According to r²SCAN+rVV10, MgO(100)/GeSb2Te4(0001) has a separation work of 0.32 J m⁻², a shortest nearest-neighbour distance across the interface of 3.38 angstrom and an interfacial dipole of -0.08 eV.